DFT results

Formula	Symmetry	Case	Functional	Remark	Mean electron mass [m_e]
ScIn₄Cl₇	C2/m, #12	-	r2SCAN+rVV10	-	2.90
BeAg₂SiO₄	I4̄, #82	-	HSE06 hybrid DFT	-	0.42
SnGeSeTe	R3m	-	DFT (PBEsol)	doubtful: the gap is so narrow that the bands may be inverted	0.12
BaAl₂S₄	Cccm, #66	-	r2SCAN+D4	-	0.68
SrAg₂GeS₄	Pmn2₁, #31	biaxially strained by +1.5% in the (100) plane	r2SCAN meta-GGA	-	0.23
(C4H10O2N)Cl·H2O	P1	-	r2SCAN+rVV10	-	10.00
CsCaBiCl₆	P312, #149	-	r2SCAN+rVV10	-	1.40
FeAuI₄	I4̄, #82	-	r2SCAN+U+rVV10	-	5.50